DFT results

formula & space group & case & theory & lattice thermal conductivity along the most conductive direction at room temperature from the Boltzmann transport equation with PBEsol [W/(m·K)] & orientation-averaged κ$_{ph}$ at room temperature with all elements monoisotopic, from PBEsol Boltzmann transport [W/(m·K)] & 4ph share of the total scattering rate of heat-carrying phonons in a PBEsol phonon BTE calculation at room temperature [%] & mean free path at which the normalised cumulative κ$_{ph}$ reaches 0.5 at room temperature in PBEsol BTE calculations [nm] & lattice thermal conductivity along the a axis at room temperature from the Boltzmann transport equation with the PBEsol functional [W/(m·K)] & PBEsol phonon thermal conductivity in the b direction at room temperature from Boltzmann transport theory [W/(m·K)] \\
\hline
trigonal barium magnesium phosphide BaMg$_2$P$_2$ & P$\bar{3}$m1 & temperature: 300 & GGA-PBEsol & 6.21 & 5.83 & 4.4 & 50.8 & 6.21 & 6.21 \\